Computed values

Rb2NaNpSe4 in P2/m by r²SCAN+rVV10 → unsigned on-site spin magnetic moment (Np, w/ SOC) 2.42 Bohr magnetons, unsigned on-site spin magnetic moment (Se, w/ SOC) 0.12 Bohr magnetons